Computed values

According to PBEsol, Tl2SBr6 (Fm-3m) has a mean electronic relative permittivity of 7.280, a long-wavelength refractive index (mean over directions) of 2.698 and a birefringence (extraordinary less ordinary index) of 0.000.
At the r2SCAN level, PbPr2Si2Se8 (Cc) (remark: 4f levels left out) shows a calculated band gap of 2.07 eV.
At the r2SCAN+rVV10 level, NaAgZrTe3 (P21/m) shows a field gradient Vzz (Na) of 0.34 ×10²¹ V/m², a field gradient's asymmetry (Na) of 0.35, a quadrupole coupling size (Na) of 0.867 MHz, a highest NQR line (Na) of 0.442 MHz, a field gradient Vzz (Ag) of 1.65 ×10²¹ V/m² and a field gradient's asymmetry (Ag) of 0.37.
According to MS2, Ni2GaSi (No. 123) (remark: doubtful: it includes the strain energy of another functional's geometry) has a formation energy of -0.33 eV per atom.
At the r2SCAN level, BaZnOS (Cmcm) shows a formation energy of -2.05 eV per atom.
According to r2SCAN, YAlGeO5 (Pbam) has an electron Frohlich coupling of 1.78, an electron polaron binding of 144 meV, an electron polaron mass of 0.71 m_e and a mean longitudinal polar phonon of 79 meV.
According to HSE06 + SOC, holes in ordered GaSe0.75S0.25 (No. 186) has a Seebeck coefficient at 900 K (doping 1e+18 per cm³) of 592 μV/K, a Seebeck coefficient at 900 K (doping 1e+19 per cm³) of 394 μV/K and a Seebeck coefficient at 900 K (doping 1e+20 per cm³) of 197 μV/K.
At the r2SCAN+rVV10 level, AuAmBr6 (No. 12) shows an energy above hull of 78 meV/atom, a cohesive energy of 2.84 eV/atom, a density of 5.96 g/cm³ and a formation energy with spin-orbit coupling of -0.938 eV/atom.
According to r2SCAN, Mg2RhIrSn4 (No. 38) has a reflectance (450 nm) of 48 %, a reflectance (550 nm) of 51 %, a reflectance (633 nm) of 55 % and a reflectance (650 nm) of 55 %.
According to PBEsol, KLiAl2Si2 (No. 99) has a volume of 22.5 Å³ per atom.
According to DD-r2SCANH with spin-orbit coupling, weberite-type Ag2ZnAlF7 has a calculated band gap of 6.47 eV.
At the r2SCAN level, Sr8Ca2La (No. 12) shows a mean Bader charge (Sr) of 0.54 e, a mean Bader charge (Ca) of -0.96 e and a mean Bader charge (La) of -2.37 e.